First-principles data

r2SCAN run on tetragonal ScNb4C4 (scandium niobium carbide) (space group I4/m) finished: C_abs/V of a small sphere in water (400–700 nm) = 16 μm²/μm³, C_abs/V of a small sphere in water (700–1350 nm) = 5.6 μm²/μm³
r2SCAN run on cubic LaYMgGa intermetallic (space group F-43m) finished: C_abs/V of a small sphere in water (400–700 nm) = 13 μm²/μm³, C_abs/V of a small sphere in water (700–1350 nm) = 4.1 μm²/μm³
r2SCAN run on trigonal ZnNb6S8 (zinc niobium sulfide) (space group P-3) finished: C_abs/V of a small sphere in water (400–700 nm) = 13 μm²/μm³, C_abs/V of a small sphere in water (700–1350 nm) = 4.3 μm²/μm³
r2SCAN run on Mn2InC (space group P63/mmc) finished: C_abs/V of a small sphere in water (400–700 nm) = 12 μm²/μm³, C_abs/V of a small sphere in water (700–1350 nm) = 3.9 μm²/μm³
r2SCAN run on orthorhombic Ca2YPt intermetallic (space group Amm2) finished: C_abs/V of a small sphere in water (400–700 nm) = 42 μm²/μm³, C_abs/V of a small sphere in water (700–1350 nm) = 5.6 μm²/μm³
r2SCAN run on hexagonal RuZn2Si (ruthenium zinc silicide) (space group P63/mmc) finished: C_abs/V of a small sphere in water (400–700 nm) = 11 μm²/μm³, C_abs/V of a small sphere in water (700–1350 nm) = 8.5 μm²/μm³
r2SCAN run on cubic WMo3 intermetallic (space group Fm-3m) finished: C_abs/V of a small sphere in water (400–700 nm) = 9.1 μm²/μm³, C_abs/V of a small sphere in water (700–1350 nm) = 4.7 μm²/μm³
r2SCAN run on hexagonal Zr5Al3C (zirconium aluminum carbide) (space group P63/mcm) finished: C_abs/V of a small sphere in water (400–700 nm) = 17 μm²/μm³, C_abs/V of a small sphere in water (700–1350 nm) = 5.0 μm²/μm³
r2SCAN run on orthorhombic SrAu10Bi intermetallic (space group Pmmm) finished: C_abs/V of a small sphere in water (400–700 nm) = 22 μm²/μm³, C_abs/V of a small sphere in water (700–1350 nm) = 4.4 μm²/μm³
r2SCAN run on Mg4In2Bi (space group Cmcm) finished: C_abs/V of a small sphere in water (400–700 nm) = 9.5 μm²/μm³, C_abs/V of a small sphere in water (700–1350 nm) = 2.9 μm²/μm³
r2SCAN run on rhombohedral GePd4Se8 (space group R-3m) finished: C_abs/V of a small sphere in water (400–700 nm) = 18 μm²/μm³, C_abs/V of a small sphere in water (700–1350 nm) = 5.2 μm²/μm³
r2SCAN run on rhombohedral Sc4Ru2CuSn intermetallic (space group R-3m) finished: C_abs/V of a small sphere in water (400–700 nm) = 15 μm²/μm³, C_abs/V of a small sphere in water (700–1350 nm) = 7.7 μm²/μm³
r2SCAN run on orthorhombic HfWB2 (hafnium tungsten boride) (space group Amm2) finished: C_abs/V of a small sphere in water (400–700 nm) = 15 μm²/μm³, C_abs/V of a small sphere in water (700–1350 nm) = 3.4 μm²/μm³
r2SCAN run on orthorhombic Ti6Ir5Cu intermetallic (space group Cmmm) finished: C_abs/V of a small sphere in water (400–700 nm) = 11 μm²/μm³, C_abs/V of a small sphere in water (700–1350 nm) = 4.7 μm²/μm³
r2SCAN run on orthorhombic La3Zn3Si2 (lanthanum zinc silicide) (space group Cmcm) finished: C_abs/V of a small sphere in water (400–700 nm) = 17 μm²/μm³, C_abs/V of a small sphere in water (700–1350 nm) = 5.7 μm²/μm³
r2SCAN run on tetragonal Ca4ScIn5 intermetallic (space group P4/mmm) finished: C_abs/V of a small sphere in water (400–700 nm) = 21 μm²/μm³, C_abs/V of a small sphere in water (700–1350 nm) = 6.6 μm²/μm³